Compound, Symmetry, Theory, Result
Cu4Ni3, C2/m, PET-OMat-S (machine-learned potential), conventional cell volume (14 atoms) 157.6 Å³
BiSnSr2P2, P4mm, PET-OMat-S (machine-learned potential), unit-cell volume (6 atoms) 181.1 Å³
Al4As2NSb, Pm, DFT (PBE), conventional cell volume 165.9 Å³; number of atoms in the cell 8
nickel monosilicide, Cmcm, r2SCAN meta-GGA, cell volume 99.36 Å³; number of atoms in the cell 8; volume per atom 12.42 Å³